r2SCAN gives ruthenium monoboride (RuB) (P-6m2) a shear modulus of 193 GPa and an E of 483 GPa.
r2SCAN predicts that Cu2AgAu2Ga2 (C2/m) has a copper electric field gradient (Vzz) of 1.49 ×10²¹ V/m², a quadrupole asymmetry parameter for copper of 0.90, a magnitude of e²qQ/h at the Cu site of 7.91 MHz, a highest NQR transition frequency for Cu of 4.46 MHz, a silver electric field gradient (Vzz) of -6.69 ×10²¹ V/m² and a quadrupole asymmetry parameter for silver of 0.09.
LDA gives SrPdCuGe2 (I-4m2) a DOS near EF (about ±0.2 eV) of 0.473 states/eV per atom.
r2SCAN+rVV10 gives the (3 3 1) face of cadmium polonide (CdPo) (F-43m) a surface energy per unit area of 0.40 J m-2.
PBEsol gives NbRuC (P3m1) a Debye characteristic temperature from elastic data of 381.6 K.
r2SCAN+rVV10 gives Sb(0001) on LaScO3(001) (orthorhombic perovskite structure) (remark: this method failed a lab check: a work of adhesion's change between two substrates) a work of separation of 0.38 J m-2 and an adhesion energy Wad (capped at twice the metal's surface energy) of 0.38 J m-2.
r2SCAN predicts that Ca5AgIn4 (P4/mmm) has a product of resistivity and electron mean free path along the least favourable axis of 18.3 ×10⁻¹⁶ Ω m².
r2SCAN gives SrPt2P (P6222) (remark: metallic, and in good metals electrons carry most of the heat) a B/G ratio of 3.98, a speed of longitudinal sound waves of 3.92 km/s, a vt of 1.70 km/s, an average sound speed v_avg of 1.92 km/s, a θD of 211 K and a minimum phonon thermal conductivity of 0.56 W/(m K).
r2SCAN+rVV10 gives I41/amd Sn(110) on Fm-3m ZrO2(111) (remark: this method failed a lab check: work of separation) a work of separation of 0.423 J m-2.
r2SCAN+rVV10 gives KZrCl14 (P1) an electron occupation of the 3p subshell per potassium atom of 6.0, a normalized first moment of the occupied K 3p projected density of states about the VBM of -11.84 eV, an electron occupation of the 4d subshell per zirconium atom of 2.4, an electron occupation of the 3p subshell per chlorine atom of 5.1 and a normalized first moment of the occupied Cl 3p projected density of states about the VBM of -2.13 eV.
r2SCAN gives HfTiPd6 (P4/mmm) an electron occupation of the 5d subshell per hafnium atom of 2.7, a DOS-weighted average of E − EF over occupied Hf 5d states of -3.96 eV, an electron occupation of the 3d subshell per titanium atom of 2.6, a DOS-weighted average of E − EF over occupied Ti 3d states of -3.06 eV, an electron occupation of the 4d subshell per palladium atom of 9.3 and a DOS-weighted average of E − EF over occupied Pd 4d states of -3.90 eV.
HSE03 gives the point defect V_Si^{0} (next to 1 Co, 3 Ni and 6 Si) in Ti2CoNi2Si10 (R-3m) (calculated in a cell of 45 atoms) a DOS near EF (about ±0.4 eV) of 0.268 states/eV per atom.
HSE12s predicts that a film, in (0001) orientation, of titanium digermanide (TiGe2) (film thickness ~11 Å) has a vacuum work function of 4.07 eV.
r2SCAN gives SrCu(CO3)2 (P-1) an elastic stiffness C45 of 2.9 GPa, an elastic stiffness C46 of 2.8 GPa and an elastic stiffness C56 of 24.5 GPa.
r2SCAN predicts that Rb2GeW3O12 (C2) has a magnitude of e²qQ/h at the Ge site of 5.36 MHz and a highest NQR transition frequency for Ge of 0.874 MHz.
r2SCAN+rVV10 predicts that P63/mmc MoS2(0001) on Pm-3m KMgH3(110) has a work of separation of 0.250 J m-2, a shortest nearest-neighbour distance across the interface of 2.71 Å and an interface dipole of 0.0876 eV.